In5N2PAs2 (space group Cm); HSE03; cell volume V: 438.1 Å³; number of formula units Z: 2
orthorhombic LiCN (space group Pnma); HSE06; cell volume V (12 atoms): 213.1 Å³
orthorhombic BiSnCu3Ag3 (space group Pmm2); PET-OMat-S (machine-learned potential); cell volume V: 144.7 Å³; number of atoms in the cell: 8
trigonal Ga2Ir2ScSr (space group P-3m1); rev-vdW-DF2; cell volume V (6 atoms): 120.9 Å³
Mg3Hg2Se5 (space group R3m); r2SCAN; cell volume V (hexagonal axes, 30 atoms): 826.9 Å³
tetragonal PbRe6GeC2 (space group P4/mmm); PBE; cell volume V: 141.4 Å³; number of formula units Z: 1
tetragonal FeAgK2H6 (space group P4/mmm); AM05; cell volume V: 118.0 Å³; number of formula units Z: 1; volume per atom: 11.80 Å³
tetragonal CuAgY2 (space group P4/mmm); N12; cell volume V (4 atoms): 88.27 Å³; volume per atom: 22.07 Å³
orthorhombic Ga5Pd2Ba (space group Immm); r2SCAN; cell volume V (Z = 2): 316.2 Å³
Mg4SSe3 (space group Cc); MACE-MPA-0 (machine-learned potential); cell volume V: 838.9 Å³; number of formula units Z: 4
trigonal Cd2SSe (space group P3m1); PET-OMAD-S (machine-learned potential); cell volume V: 105.6 Å³; number of atoms in the cell: 4; volume per atom: 26.40 Å³
hexagonal MoHfP (space group P-62m); MACE-MPA-0 (machine-learned potential); cell volume V (9 atoms): 140.1 Å³
monoclinic Rb3SrP2O8 (space group C2/m); r2SCAN; cell volume V (Z = 2): 473.8 Å³; volume per atom: 16.92 Å³
trigonal HoCCl6 (space group P-31m); r²SCAN+rVV10; cell volume V (Z = 2): 453.8 Å³
Ba3SrO3 (space group R3m); HSE06; cell volume V (hexagonal axes, 21 atoms): 635.2 Å³; volume per atom: 30.25 Å³
tetragonal Ni3Pd3GeSi5 (space group P4mm); r²SCAN-L; cell volume V (12 atoms): 160.1 Å³
tetragonal Ga4V5 (space group I4/mmm); r2SCAN; cell volume V: 251.7 Å³; number of atoms in the cell: 18
triclinic CsSeS (space group P-1); r²SCAN+rVV10; cell volume V (Z = 8): 833.3 Å³
monoclinic FeLiSi (space group P21/m); r2SCAN; cell volume V: 81.42 Å³; number of atoms in the cell: 6
tetragonal AlCuPd2 (space group P4/mmm); rMS-RPBEl; cell volume V (4 atoms): 54.32 Å³
tetragonal CdMg2CaSe4 (space group I4/mmm); HSE06; cell volume V: 363.2 Å³; number of formula units Z: 2; volume per atom: 22.70 Å³
orthorhombic perovskite ZrCaS3; r²SCAN+rVV10; cell volume V (20 atoms): 439.8 Å³; volume per atom: 21.99 Å³
trigonal Ga2Ru2Ge (space group P-3m1); LDA; cell volume V (Z = 1): 75.49 Å³
cubic IrSr2 (space group Fm-3m); r2SCAN; cell volume V (12 atoms): 377.1 Å³
tetragonal Cu2Y3 (space group P4/mbm); r²SCAN+rVV10; cell volume V (Z = 2): 232.7 Å³; volume per atom: 23.27 Å³
orthorhombic PtTaSi (space group Cmcm); vdW-DF-cx; cell volume V (12 atoms): 183.6 Å³
cubic CrPdKF6 (space group F-43m); r²SCAN+U; cell volume V (Z = 4): 538.2 Å³; volume per atom: 14.95 Å³
orthorhombic BiCaBa2LiI4 (space group Cmc21); r2SCAN; cell volume V (Z = 4): 1397 Å³
trigonal Pd2ZrLaSb2 (space group P-3m1); BEEF-vdW; cell volume V (Z = 1): 138.3 Å³
hexagonal InTi4C2S (space group P-6m2); SevenNet-l3i5 (machine-learned potential); cell volume V (8 atoms): 110.9 Å³
rhombohedral AlLuO3 (space group R3c); PET-OMAD-S+D3(BJ) (machine-learned potential); cell volume V (hexagonal axes, Z = 6): 297.1 Å³
ScPO4 (space group Cmcm); SevenNet-l3i5+D3(BJ) (machine-learned potential); cell volume V: 284.4 Å³; number of formula units Z: 4; volume per atom: 11.85 Å³